Task: estimate the r2SCAN with HSE06 band edges result for a tantalum-on-yttrium antisite in M'-yttrium orthotantalate (under the most favorable growth conditions for the defect).
Answer: energy of formation for net charge -4 with the electron chemical potential at the VBM 23.50 eV

Q: What does r2SCAN meta-GGA give for Ni4ZnSb (space group C2/m, #12)?
A: The product of resistivity and electron mean free path along the least favourable axis is 11.4 ×10⁻¹⁶ Ω m².

Q: What does r2SCAN meta-GGA give for ScPd6Sn (space group P4/mmm, #123)?
A: The unscreened Drude plasma energy is 3.83 eV, the lowest principal unscreened plasma frequency is 3.73 eV, the plasmonic quality factor −ε1/ε2 at 633 nm is 0.04, the absorptance averaged over the solar spectrum in the opaque limit is 40 %, the visible light transmittance of a 10 nm film is 17 % and the width of the photon-energy range with hyperbolic dispersion is 0.00 eV.

Q: What does r2SCAN+rVV10 give for Cs3Nb2Cl9 (space group P63/mmc, #194) (remark: without LO-TO splitting)?
A: The highest-frequency Γ mode without LO–TO splitting is 349 cm⁻¹.